First-principles data

Calculations on electrons in MgZn(SO4)2 (P21/c) with r²SCAN with spin–orbit coupling yield a S (900 K, doping 1e+18 cm⁻³) of -563 μV/K, a S (900 K, doping 1e+19 cm⁻³) of -366 μV/K and a S (900 K, doping 1e+20 cm⁻³) of -180 μV/K.

With r²SCAN with spin–orbit coupling, we obtain for p-type conduction in monoclinic Y4N2Te2S (No. 12) (remark: The undoped crystal's own electrons and holes change the coefficient by 10 μV/K or more up to 10¹⁸ per cm³ at 900 K, and the second set's often at heavier doping and lower temperature too. Those values hang on the gap, and on giving electrons and holes the same relaxation time. r2SCAN usually makes a gap too narrow. HSE06 gives these bands a gap of 1.51 eV) a S (900 K, doping 1e+18 cm⁻³) of 610 μV/K, a S (900 K, doping 1e+19 cm⁻³) of 445 μV/K, a S (900 K, doping 1e+20 cm⁻³) of 255 μV/K and a S (900 K, doping 1e+21 cm⁻³) of 114 μV/K.

Calculations on holes in LiBaPO4 (P31c) with HSE06 with spin–orbit coupling yield a S (900 K, doping 1e+18 cm⁻³) of 821 μV/K, a S (900 K, doping 1e+19 cm⁻³) of 623 μV/K, a S (900 K, doping 1e+20 cm⁻³) of 425 μV/K and a S (900 K, doping 1e+21 cm⁻³) of 230 μV/K.

With r²SCAN with spin–orbit coupling, we obtain for p-type conduction in monoclinic Ag2Ga2TeS3 (No. 5) a S (900 K, doping 1e+18 cm⁻³) of 765 μV/K, a S (900 K, doping 1e+19 cm⁻³) of 575 μV/K, a S (900 K, doping 1e+20 cm⁻³) of 378 μV/K and a S (900 K, doping 1e+21 cm⁻³) of 192 μV/K.

Calculations on p-type conduction in trigonal ordered W0.5Mo0.5S2 (No. 164) with r²SCAN with spin–orbit coupling (remark: The undoped crystal's own electrons and holes change the coefficient by 10 μV/K or more up to 10¹⁸ per cm³ at 900 K, and the second set's often at heavier doping and lower temperature too. Those values hang on the gap, and on giving electrons and holes the same relaxation time. r2SCAN usually makes a gap too narrow. HSE06 gives these bands a gap of 1.33 eV) yield a S (900 K, doping 1e+18 cm⁻³) of 409 μV/K, a S (900 K, doping 1e+19 cm⁻³) of 392 μV/K, a S (900 K, doping 1e+20 cm⁻³) of 208 μV/K and a S (900 K, doping 1e+21 cm⁻³) of 84 μV/K.

Calculations on mobile electrons in tetragonal PtTiO4 (No. 109) with HSE06 with spin–orbit coupling yield a S (900 K, doping 1e+18 cm⁻³) of -709 μV/K, a S (900 K, doping 1e+19 cm⁻³) of -511 μV/K, a S (900 K, doping 1e+20 cm⁻³) of -316 μV/K and a S (900 K, doping 1e+21 cm⁻³) of -144 μV/K.

Calculations on mobile electrons in tetragonal Ag2GaBS4 (No. 82) with r²SCAN with spin–orbit coupling yield a S (900 K, doping 1e+18 cm⁻³) of -451 μV/K, a S (900 K, doping 1e+19 cm⁻³) of -258 μV/K and a S (900 K, doping 1e+20 cm⁻³) of -109 μV/K.

Calculations on holes in MgZnSe2 (P-4m2) with r²SCAN with spin–orbit coupling yield a S (900 K, doping 1e+18 cm⁻³) of 722 μV/K, a S (900 K, doping 1e+19 cm⁻³) of 524 μV/K, a S (900 K, doping 1e+20 cm⁻³) of 330 μV/K and a S (900 K, doping 1e+21 cm⁻³) of 160 μV/K.